First-principles data

| Compound | Symmetry | Functional | Remark | Result |
|---|---|---|---|---|
| CsTlMoCl6 | P312, #149 | r2SCAN+U+rVV10 | - | main component Vzz of the EFG tensor at Mo 14.5 ×10²¹ V/m²; EFG asymmetry parameter η at the Mo site 0.00; Mo NQCC (absolute value) 7.70 MHz; highest zero-field quadrupole resonance frequency of the Mo nuclei 2.31 MHz; main component Vzz of the EFG tensor at Cl 11.5 ×10²¹ V/m²; EFG asymmetry parameter η at the Cl site 0.41 |
| CaNi4Cu | F-43m, #216 | DFT-r2SCAN | - | minimum Ni–Ni interatomic distance 2.39 angstrom; minimum Ni–Cu interatomic distance 2.82 angstrom; minimum Ca–Ni interatomic distance 2.83 angstrom |
| BiRuS | P2_1/c, #14 | DFT-r2SCAN | - | stiffness matrix element C11 225 GPa; stiffness matrix element C12 74.7 GPa; stiffness matrix element C13 68.7 GPa; stiffness matrix element C22 270 GPa; stiffness matrix element C23 60.4 GPa; stiffness matrix element C33 238 GPa |
| Ru3IrCo3 | R3m, #160 | MACE-MPA-0 (machine-learned potential) | - | Hill-averaged shear modulus GH 152.3 GPa; Young's modulus (Voigt–Reuss–Hill average) 384.3 GPa; C11 533.1 GPa; C12 186.6 GPa; C13 132.2 GPa; C33 462.7 GPa |
| ordered Ba0.25Sr0.75SnO3 | Pm, #6 | DFT-r2SCAN | - | n-type DOS effective mass 0.33 m_e; effective density of states at the conduction band edge at room temperature 4.7e+18 per cm³; splitting between the lowest and second-lowest conduction bands 3.05 eV; hole effective mass 2.2 m_e; hole DOS effective mass 4.0 m_e; valence-band effective DOS at room temperature 2e+20 per cm³ |
| bulk Janus 3R-molybdenum sulfoselenide | - | r2SCAN with spin–orbit coupling | The undoped crystal's own electrons and holes change the coefficient by 10 μV/K or more up to 10¹⁸ per cm³ at 900 K, and the second set's often at heavier doping and lower temperature too. Those values hang on the gap, and on giving electrons and holes the same relaxation time. r2SCAN usually makes a gap too narrow. HSE06 gives these bands a gap of 1.33 eV | 600 K conductivity-to-relaxation-time ratio (undoped) 0.0010 ×10¹⁸ per Ω m s; 900 K conductivity-to-relaxation-time ratio (undoped) 0.040 ×10¹⁸ per Ω m s |
| SiP2S6 | R3, #146 | r2SCAN+rVV10 | - | ratio of bulk to shear moduli (K/G) 1.49; speed of sound (longitudinal) 4.81 km/s; speed of sound (transverse waves) 2.86 km/s; average sound velocity 3.17 km/s; θ_Debye 345 K; lower limit of lattice thermal conductivity 0.78 W/(m K) |
| PtCu5Zn4 | C2/m | DFT-r2SCAN | - | imaginary part of the dielectric constant due to interband transitions at 3 eV 9.5; imaginary part of the dielectric constant due to interband transitions at 5 eV 6.3 |